Simulation summary

Calculations on Pt2SbY5 in I4/mcm, #140 with DFT-r2SCAN yield an energy above hull of 11 meV/atom, a cohesive energy of 5.41 eV/atom, a states at Fermi level of 0.73 per eV per atom, an unenhanced Sommerfeld coefficient of 13.68 mJ/(mol K²), a density of 7.73 g/cm³ and a formation energy with spin-orbit coupling of -1.093 eV/atom.
With DFT-r2SCAN, we obtain for Ag3Br2F6Ge in C2/m, #12 an energy above hull of 5 meV/atom, a cohesive energy of 3.32 eV/atom, a states at Fermi level of 0.42 per eV per atom, an unenhanced Sommerfeld coefficient of 12.0 mJ/(mol K²) and a density of 5.53 g/cm³.
With DFT-r2SCAN, we obtain for MgZr4N5 in I4/m an energy above hull of 13 meV/atom, a cohesive energy of 6.67 eV/atom, a states at Fermi level of 0.21 per eV per atom, an unenhanced Sommerfeld coefficient of 4.8 mJ/(mol K²) and a density of 6.49 g/cm³.
Calculations on C3Mo2Sc4Zn3 in C2/c, #15 with DFT-r2SCAN yield an energy above hull of 46 meV/atom, a cohesive energy of 5.01 eV/atom, a states at Fermi level of 0.48 per eV per atom, an unenhanced Sommerfeld coefficient of 13.4 mJ/(mol K²) and a density of 5.46 g/cm³.